DFT results

Crystal & Space group & Method & Average total dielectric constant (electronic + ionic) & Mean polar optical phonon energy [meV] & Average phonon energy [meV] & experiment \\
\hline
rock-salt CdS & Fm$\bar{3}$m, No. 225 & r²SCAN & 28.5 & 33 & 18 & CdS (P63mc): static permittivity 9.5 (single crystal, surface-wave substrate) \\